| compound | space group | method | E$_{form}$ [eV per atom] |
|---|---|---|---|
| orthorhombic NiLa$_2$As | Pnma | DFT (PBEsol) | -0.9 |
| CaNbB4 | P6/mmm | DFT-LDA | -0.6 |
| trigonal SnHf$_2$O$_6$ | P$\bar{3}$1m | MS1 | -2.9 |
| VRuF6 | R-3 | hybrid DFT (HSE06) | -2.6 |